Calculated properties

At the HSE06 level, a F–H defect pair (F_i–H_i) in cubic calcium difluoride shows a pair binding energy (EF at midgap, energy released on pairing) of 1.48 eV, a pair binding energy (EF at the CBM, energy released on pairing) of -0.35 eV and a pair binding energy (neutral pair from neutral constituents, energy released on pairing) of 5.90 eV.

At the HSE06 + SOC level, Bi3SbS6 in P21/m shows a S (undoped, τ ∝ 1/DOS, 600 K) of -957 μV K⁻¹ and a S (undoped, τ ∝ 1/DOS, 900 K) of -643 μV K⁻¹.

According to r2SCAN, ZnAuCa3 in C2/m, #12 has a visible transmittance T_vis at a film thickness of 10 nm of 51 %, a spectral width of the indefinite-permittivity range of 0.00 eV and an avg. Im ε_inter for λ from 800 to 2500 nm of 35.

At the r2SCAN level, GaCoMnV in F-43m, #216 shows a cell volume per atom of 12.3 Å³ per atom.

At the r2SCAN+rVV10 level, C12H6MnN2O4 in C2/c, #15 shows a B/G of 2.20, a longitudinal speed of sound of 4.49 km/s, a transverse wave speed cT of 2.39 km/s, a mean acoustic wave velocity of 2.67 km/s, a Debye temperature θD of 351 K and a κph,min of 1.0 W m⁻¹ K⁻¹.

According to HSE06, monoclinic cobalt diarsenide (uniaxial strain ε = -1% along [010]) has a calculated smallest valence-to-conduction band gap at the same k-point of 0.388 eV. As measured, unstrained CoAs2 (P21/c) has a band gap of 0.35 eV (thermal gap, approximate).

According to r2SCAN, Cs3PO3S in P21/m, #11 has a me* of 0.45 m0.

According to PBEsol, Dy2Si2O7 in C2/m has a magnetization M of 0.91 μ_B/atom.

At the r2SCAN+D3(BJ)-ATM level, aluminum orthoniobate (AlNbO4) in Pnc2, #30 shows a lowest zone-center optical phonon frequency (negative if imaginary) of 147.7 1/cm, a mean clamped-ion dielectric constant of 4.681 and an orientationally averaged refractive index in the long-wavelength limit of 2.164.

At the HSE06 level, interstitial H in CuAlP2Se6 in R3 shows a trap level Et − Ev (+1/−1) of 1.26 eV and a trap depth Ec − Et (+1/−1) of 1.01 eV.

At the r2SCAN+rVV10 level, C20H34N6NiO4 in P-1, #2 shows a stiffness matrix element C45 of -3.3 GPa, a stiffness matrix element C46 of 0.8 GPa and a stiffness matrix element C56 of -3.1 GPa.

According to r2SCAN+rVV10, NpB2O6 in C2, #5 has a neptunium 6d occupation number per atom of 1.6, an occupied Np 6d band centre relative to the VBM of -3.95 eV, a neptunium 5f occupation number per atom of 3.7, an occupied Np 5f band centre relative to the VBM of -1.87 eV, a boron 2p occupation number per atom of 1.0 and an occupied B 2p band centre relative to the VBM of -5.86 eV.